Simulation summary

| Formula | Symmetry | Method | Result |
|---|---|---|---|
| La2PdPt2 | Immm | r²SCAN | N(E_F) with SOC 0.56 per eV per atom |
| ScAuZn4 | P6/mmm | r²SCAN | N(E_F) with SOC 0.26 per eV per atom |
| Au4Y5La | P4/mmm | r²SCAN | N(E_F) with SOC 0.76 per eV per atom |
| Rh3TiHf2 | P-3m1 | r²SCAN | N(E_F) with SOC 1.09 per eV per atom; E_coh with spin-orbit coupling 6.24 eV per atom |
| Pt4PdCa2Si3 | P-4m2 | r²SCAN | N(E_F) with SOC 0.55 per eV per atom |
| Rh5Pt | P4/mmm | r²SCAN | N(E_F) with SOC 1.34 per eV per atom; E_coh with spin-orbit coupling 5.25 eV per atom |
| Ca2LaYTe4 | P2/m | r²SCAN+rVV10 | N(E_F) with SOC 0.46 per eV per atom |
| EuPtAs | I41md | r²SCAN | N(E_F) with SOC 1.20 per eV per atom |
| Sn7Au2Ba3 | Cmmm | r²SCAN | N(E_F) with SOC 0.42 per eV per atom |
| RhPtSe4 | C2/m | r²SCAN+rVV10 | N(E_F) with SOC 0.24 per eV per atom |
| GaInAu2Te4 | I-4 | r²SCAN+rVV10 | N(E_F) with SOC 0.00 per eV per atom |
| Ni8Pt6Ga | P-1 | r²SCAN | N(E_F) with SOC 1.00 per eV per atom |